DFT results

Q: What does r²SCAN give for Cs₂CaSiO₄ in I4̄?
A: The magnetic moment is 0.00 μB per formula unit.

Q: What does r²SCAN give for TiPd₂Al₃ in P3̄m1?
A: The net magnetic moment is 0.00 μB per formula unit.

Task: estimate the rev-vdW-DF2 result for SF₄ in Fdd2.
Answer: total spin moment per formula unit 0.00 μB

Task: estimate the r2SCAN+rVV10 result for La5Al4Br4 in I4/mcm.
Answer: net moment 0.00 μB/formula unit

Q: What does GGA-PBEsol give for CaNi₄B in P6/mmm (remark: the magnetic order is undecided)?
A: The net magnetic moment is 0.52 μB/formula unit.

Q: What does GGA-PBE give for Rb₂SiAs₂ in Ibam?
A: The total spin moment is 0.00 μB/formula unit.

Task: estimate the r2SCAN+rVV10 result for Ti₂O₃(SO₄) in C2/c.
Answer: net moment per formula unit 0.00 μB

Q: What does r2SCAN+D4 give for GaSiTe in R-3m?
A: The total magnetic moment is 0.00 μB per formula unit.

Q: What does r²SCAN give for KFeHf₂O₆ in Amm2 (remark: not the ground state)?
A: The net magnetic moment is 5.0 μB/formula unit.

Q: What does r²SCAN give for LiPuBi in P6₃/mmc?
A: The magnetic moment is 6.0 μB per formula unit.

Q: What does r2SCAN+rVV10 give for RbY₅Te₁₄ in C2/c?
A: The total spin moment is 0.00 μB/formula unit.

Q: What does HSE06 give for FePd₆Au₅ in Cmmm?
A: The total magnetic moment is 4.53 μB per formula unit.

Task: estimate the r²SCAN result for Zr₃₂O₉N₂₇ in R3̄m.
Answer: total magnetic moment 0.00 μB/formula unit

Task: estimate the B3LYP result for Ca₃ZnZr₄(AsO₄)₈ in I4̄2m.
Answer: magnetic moment per formula unit 0.00 μB

Q: What does AM05 give for V₂Pd₃Pt₃ in Pmmm (remark: another spin order may be lower)?
A: The net moment per formula unit is 0.53 μB.

Task: estimate the r²SCAN result for Zr₈Ti in Pmmm.
Answer: magnetic moment per formula unit 0.00 μB